formula  symmetry  theory  modulus of rigidity [GPa]  modulus of elasticity [GPa]  Poisson ratio (ν)  crystal density [g/cm^3]  bulk modulus [GPa]  universal anisotropy factor A_U
Au2PdF6  No. 2  r2SCAN+rVV10  16.6  45.0  0.35  8.12  41.4  5.2